{"formula": "Ti2LiN", "sg": "P63/mmc, No. 194", "xc": "r2SCAN", "unit cell volume [Å³]": 116.0, "number of atoms in the cell": 8, "volume per atom [Å³]": 14.50}
{"formula": "Pt", "xc": "PBEsol", "cell volume (4 atoms) [Å³]": 59.90}
{"formula": "ScRh6Al5", "sg": "Cmmm", "xc": "r2SCAN", "volume of the conventional unit cell (24 atoms) [Å³]": 329.3}
{"formula": "AgCu2LiO4", "sg": "Pmm2, No. 25", "xc": "OFR2", "unit cell volume (Z = 1) [Å³]": 89.37}
{"formula": "Zn3Cu2Y", "sg": "P6/mmm, No. 191", "xc": "PBEsol", "unit cell volume (Z = 1) [Å³]": 92.02, "volume per atom [Å³]": 15.34}
{"formula": "SrZn2P2", "sg": "P-3m1", "xc": "HSE06", "unit-cell volume [Å³]": 103.6, "number of atoms in the cell": 5}
{"formula": "PtPbF6", "sg": "R-3, No. 148", "xc": "PBE", "unit cell volume (hexagonal axes) [Å³]": 341.3, "number of atoms in the cell": 24, "volume per atom [Å³]": 14.22}
{"formula": "ZrSc2O", "sg": "P63/mmc, No. 194", "xc": "SevenNet-l3i5 (machine-learned potential)", "remark": "doubtful: it relaxed to a cell whose proportions differ from the given one's by over 8%", "cell volume V (8 atoms) [Å³]": 127.9, "volume per atom [Å³]": 15.99}
{"formula": "BiCaN", "sg": "Cmcm, No. 63", "xc": "r2SCAN+rVV10", "cell volume [Å³]": 265.1, "number of formula units Z": 4, "volume per atom [Å³]": 22.09}
{"formula": "VTaN2", "sg": "Imm2, No. 44", "xc": "r2SCAN", "unit cell volume (Z = 2) [Å³]": 77.77}
{"formula": "Pb2TiO6", "sg": "P42/mnm", "xc": "r2SCAN+U", "cell volume [Å³]": 230.0, "number of formula units Z": 2}
{"formula": "CuNbSi2", "sg": "P4/nmm, No. 129", "xc": "r2SCAN", "unit cell volume (8 atoms) [Å³]": 111.7, "volume per atom [Å³]": 13.96}
{"formula": "As2Se3", "sg": "C2/m", "xc": "PBE+D3(BJ)", "volume of the unit cell (Z = 4) [Å³]": 458.1}
{"formula": "Zn2Cu2Ni", "sg": "Cmmm, No. 65", "xc": "r2SCAN", "volume of the conventional unit cell [Å³]": 122.1, "number of atoms in the cell": 10}
{"formula": "Ne", "sg": "Fm-3m, No. 225", "xc": "PET-MAD-S 1.6+D3(BJ) (machine-learned potential)", "volume of the conventional unit cell (4 atoms) [Å³]": 67.77, "volume per atom [Å³]": 16.94}
{"formula": "Ga16PtCa7Se16S16", "sg": "P2, No. 3", "xc": "r2SCANh", "unit cell volume [Å³]": 1336, "number of formula units Z": 1, "volume per atom [Å³]": 23.85}
{"formula": "Al4As3Bi", "sg": "P-43m, No. 215", "xc": "HSE06", "unit cell volume (Z = 1) [Å³]": 199.7, "volume per atom [Å³]": 24.96}
{"formula": "SnGe7Si4", "sg": "P3m1, No. 156", "xc": "PBEsol", "unit cell volume (12 atoms) [Å³]": 273.5}
{"formula": "In5P2As3", "sg": "I-4m2, No. 119", "xc": "r2SCAN+D4", "volume of the conventional unit cell [Å³]": 541.6, "number of formula units Z": 2}
{"formula": "TlKSe2", "sg": "I4/mcm, No. 140", "xc": "HSE06", "cell volume [Å³]": 481.3, "number of formula units Z": 4}
{"formula": "tetragonal Mn2B", "sg": "I4/mcm", "xc": "PBE", "unit cell volume [Å³]": 106.4, "number of formula units Z": 4}
{"formula": "Y2ScGe2", "sg": "P4/mbm", "xc": "r2SCAN+D3(BJ)", "unit cell volume [Å³]": 225.6, "number of atoms in the cell": 10}
{"formula": "TaKN2", "sg": "I-42d, No. 122", "xc": "r2SCAN", "unit-cell volume (16 atoms) [Å³]": 293.6}
{"formula": "GeW2O6", "sg": "P21/c, No. 14", "xc": "r2SCAN+U", "volume of the unit cell [Å³]": 196.2, "number of formula units Z": 2}
{"formula": "PdNiTi2", "sg": "P4mm, No. 99", "xc": "LDA", "cell volume V (Z = 1) [Å³]": 55.12}
{"formula": "CdSiN2", "sg": "R3m, No. 160", "xc": "PET-MAD-S 1.6 (machine-learned potential)", "unit cell volume (hexagonal axes, Z = 3) [Å³]": 145.5}
{"formula": "Sn2InCu", "sg": "P-6m2, No. 187", "xc": "LDA", "volume of the unit cell [Å³]": 181.0, "number of atoms in the cell": 8}
{"formula": "Hg3Cs2I8", "sg": "Cm, No. 8", "xc": "r2SCAN", "unit cell volume (Z = 2) [Å³]": 1258}
{"formula": "Cs3PaPu2S6", "sg": "C2/m", "xc": "r2SCAN+rVV10", "unit cell volume (24 atoms) [Å³]": 722.4}
{"formula": "Mn4SiO6", "sg": "I-4, No. 82", "xc": "r2SCAN+U", "unit-cell volume (Z = 2) [Å³]": 277.6}
{"formula": "Ga4ZnCdO8", "sg": "F-43m, No. 216", "xc": "PBEsol", "unit cell volume (56 atoms) [Å³]": 614.9, "volume per atom [Å³]": 10.98}
{"formula": "LiGaS2", "sg": "I-42d", "xc": "HSEsol", "unit cell volume (Z = 4) [Å³]": 311.6}